First-principles data

Formula, Symmetry, Case, Functional, Result
zinc-blende BP, No. 216, "+2.4% biaxial strain in the (001) plane, other dimensions held", GGA-PBEsol, "hole mass (harmonic mean over directions) 0.266 m_e; energy relative to the unstrained cell 16.02 meV/atom; mean in-plane stress, positive in tension 9.330 GPa"
Y2MnFe3, R-3m, -, r²SCAN, volume 17 Å³/atom